Computed values

- TaRuAs [F-43m], As vacancy: r²SCAN with HSE06 band edges (-2/-3) triple acceptor level above the valence band 1.16 eV, (-2/-3) triple acceptor level below the conduction band 0.17 eV
- FePd5Ga2 intermetallic [Pbam, orthorhombic]: r2SCAN meta-GGA local magnetic moment on Fe 3.36 μ_B
- C12H10CoN2O6 [C2/c]: r²SCAN+rVV10 Pugh's ductility index (B/G) 2.00, longitudinal elastic wave velocity (v_l) 4.77 km s⁻¹, transverse sound velocity 2.61 km s⁻¹, average speed of sound 2.91 km s⁻¹, Debye temperature (Θ_D) 419 K, minimum lattice thermal conductivity 1.3 W m-1 K-1
- orthorhombic YScO3(001)/cubic BeTe(110): r²SCAN+rVV10 with HSE06 band edges valence band offset (YScO3 relative to BeTe) -2.62 eV, conduction band offset (YScO3 relative to BeTe) 1.30 eV